Calculated properties

Ni3S2 in R32 by DFT-r2SCAN => ωp 3.2 eV, Fermi velocity vF (rms) 0.35 ×10⁶ m/s, electron–phonon coupling-weighted log-average phonon energy ħω_log 26 meV, Allen–Dynes root-mean-square phonon frequency ω2 30 meV, product λ⟨ω²⟩ of electron-phonon coupling strength and mean-square phonon energy 150 meV², median phonon energy weighted by α²F(ω)/ω 27 meV
CaMnP2O7 in P21/c by r²SCAN+U => calculated bandgap 4.44 eV
C16H18Br2N2NiO2S4 in P-1, #2 by r²SCAN+rVV10 shifted to the HSE06 gap => RI at 589 nm (42° from the c axis) 1.78, n (λ = 589 nm, E at 15° to b) 1.82, real part of the refractive index at 589 nm with the electric field 33° off the a axis 2.05
ordered AgIn0.5Ga0.5Te2 in I-4, #82 by DFT-r2SCAN => shear modulus 16 GPa, Young's modulus 42 GPa